First-principles data

Ca4Ag2In (P63/mmc) by r2SCAN → Ca 3d partial density of states at the Fermi level per eV per Ca atom 0.62, Ag 4d partial density of states at the Fermi level per eV per Ag atom 0.026, In 5s partial density of states at the Fermi level per eV per In atom 0.034, In 5p partial density of states at the Fermi level per eV per In atom 0.55
Br2 Sr1 (Pnma), holes by r²SCAN + spin-orbit coupling → maximum power factor divided by relaxation time at room temperature 10 ×10¹⁰ W/(m K² s), maximum power factor divided by relaxation time at 900 K 19 ×10¹⁰ W/(m K² s)
amorphous Al2O3–Y2O3 (67 mol% Al2O3, 33 mol% Y2O3) by r²SCAN+rVV10 (remark: a learned potential made the glass; this method failed its lab check; its conductivities tend to be low) → κAF at 600 K 1.27 W/(m K)
NiAs-type NbS (10-11) (P63/mmc), terminated by S over Nb by r2SCAN → vacuum work function 4.26 eV
C3H5ClN4O4 (P21/c) by r²SCAN+rVV10 → electron occupation of the 2p subshell per nitrogen atom 2.8, occupied N 2p band center relative to the valence band maximum -5.45 eV, electron occupation of the 3p subshell per chlorine atom 4.9, occupied Cl 3p band center relative to the valence band maximum -3.52 eV
S1 Se1 Sn4 Te2 (R-3m), at 1.5 GPa by AM05 → mean atomic volume 27.2 A^3/atom
C12H10N2Te2 (P1) by rVV10 → formation energy 0.02 eV/atom
amorphous Co57Sc12B31 (at.%) by r2SCAN (remark: a learned potential made the glass) → density 6.848 g/cc, energy of formation ΔEf -0.161 eV/atom
TiZrSnS6 (Cm) by r²SCAN+D3(BJ) → formation energy -1.31 eV/atom
Ag8 Ge1 S6 (Pna21), point defect H_i, in the growth that favours it most by r²SCAN with HSE06 band edges → formation energy (EF = Eg/2) 0.98 eV
Pa-3 MgTe2(100) on Ibam Ba2ZnSb2(010) by r²SCAN+rVV10 with HSE06 band edges → valence band offset Ev(MgTe2) − Ev(Ba2ZnSb2) -0.31 eV, conduction band offset Ec(MgTe2) − Ec(Ba2ZnSb2) 0.82 eV
Rh5 Si2 Sn1 Y2 (P4/mbm) by r2SCAN → Y 4d partial density of states at the Fermi level per eV per Y atom 0.40, Rh 4d partial density of states at the Fermi level per eV per Rh atom 0.41, Sn 5s partial density of states at the Fermi level per eV per Sn atom 0.066, Sn 5p partial density of states at the Fermi level per eV per Sn atom 0.31, Si 3p partial density of states at the Fermi level per eV per Si atom 0.15
CaNiGe2 (Immm) by r2SCAN → average atomic basin volume of calcium from Bader analysis 13.1 Å^3, average atomic basin volume of nickel from Bader analysis 15.6 Å^3, average atomic basin volume of germanium from Bader analysis 21.5 Å^3
tetragonal TiSnO3 (100), terminated by TiO2 over SnO, from the bulk band edges by r2SCAN → E_vac − E_CBM 2.95 eV
C2H12Br4HgN6 (C2/c) by r²SCAN+rVV10 → energy above hull (E_hull) 37 meV per atom, cohesion energy 3.60 eV/atom, density 3.20 g/cc, formation energy with SOC -0.439 eV/atom
LaAg3Sb2 (P-3m1) by PET-MAD, harmonic, on a structure that the potential relaxed and DFT didn't → frequency of the softest zone-centre optic mode with a machine-learning interatomic potential (negative when imaginary) 55 cm^-1, MLIP highest zone-center phonon frequency without the non-analytical correction 141 cm^-1, phonon ω_min over cell-doubling q (ML potential, < 0 if imaginary) 6 cm^-1, largest imaginary phonon frequency from a machine-learning potential (given as negative, 0 if none) 0 cm^-1, MLIP maximum phonon frequency 154 cm^-1, average vibrational frequency calculated with a machine-learned force field 86 cm^-1